crystal, space group, case, method, remark, result
C6H11BrO2, P21/c, -, r2SCAN + spin-orbit coupling, -, valence spin splitting 0.00 meV; valence spin splitting coefficient α 0.00 eV Å; conduction spin splitting 0.00 meV; conduction spin splitting coefficient α 0.00 eV Å
Ca8Ga2Sn, "C2/m, monoclinic", -, r2SCAN meta-GGA, -, plasma frequency 1.92 eV; rms Fermi velocity 3.34 ×10⁵ m/s; resistivity times mean free path 47.5 ×10⁻¹⁶ Ω m²; lowest plasma frequency 1.70 eV; highest plasma frequency 2.10 eV; resistivity times mean free path along best axis 40.1 ×10⁻¹⁶ Ω m²
VCrGa, "I4mm, tetragonal", -, r2SCAN meta-GGA, -, net magnetic moment 0.00 μB/atom
BaP10, "Cmc2_1, orthorhombic", holes, HSE06 + spin-orbit coupling, -, Seebeck coefficient at 600 K (doping 1e+18 per cm³) 670 μV/K; Seebeck coefficient at 600 K (doping 1e+19 per cm³) 472 μV/K; Seebeck coefficient at 600 K (doping 1e+20 per cm³) 278 μV/K; Seebeck coefficient at 600 K (doping 1e+21 per cm³) 105 μV/K
monolayer GaTe/PdTe2, -, -, r2SCAN+rVV10, -, unrelaxed work of separation 0.325 J/m²; spacing 3.19 Å; work function of the contact 4.80 eV; change of vacuum level on adding the sheet -0.223 eV
As5P, Aem2, "sheet, 1 layer", DFT-LDA, doubtful: the gap is so narrow that the bands may be crossed or inverted, calculated band gap 0.12 eV
TlScSe2, "R-3m, rhombohedral", -, HSE06 hybrid DFT, -, calculated band gap 1.02 eV
CrNi8, "I4/mmm, tetragonal", -, MEAM (force field), -, lowest optical phonon at the zone centre (negative if imaginary) 176.5 cm⁻¹
Ca2Hf3O8, C2/m, holes, HSE06 + spin-orbit coupling, -, Seebeck coefficient at 900 K (doping 1e+18 per cm³) 832 μV/K; Seebeck coefficient at 900 K (doping 1e+19 per cm³) 634 μV/K; Seebeck coefficient at 900 K (doping 1e+20 per cm³) 435 μV/K; Seebeck coefficient at 900 K (doping 1e+21 per cm³) 237 μV/K
Sc2SbAsO6, "Pm, monoclinic", -, MACE-MPA-0+D3(BJ) (machine-learned potential), -, volume 14.9 Å³/atom
Ta5VCN2, P3m1, -, r2SCAN meta-GGA, -, resistivity from phonons at 300 K (in the basal plane) 39.99 μΩ cm; resistivity from phonons at 300 K (along c) 46.58 μΩ cm; electron-phonon coupling constant λ 0.671; electrons' mean free path at 300 K 3.309 nm
HfZrSeS5, "Pm, monoclinic", -, r2SCAN+rVV10, -, calculated least direct gap 1.38 eV; calculated band gap with spin-orbit coupling 1.25 eV